Calculated properties

MACE-MPA-0 (machine-learned potential) predicts that NaLiTaNbO6 in R3 has a unit cell volume (hexagonal axes, 30 atoms) of 376.2 Å³. OFR2 predicts that Mg2Pd3Sn2 in R3m, #160 has a unit cell volume (hexagonal axes) of 379.7 Å³ and a number of formula units Z of 3. r2SCAN+rVV10 predicts that SrMg3ZnTe5 in P213 has a volume of the unit cell of 1300 Å³ and a number of formula units Z of 4. DFT (PBEsol) predicts that VSi in Fm-3m, #225 has a conventional cell volume (Z = 4) of 113.9 Å³.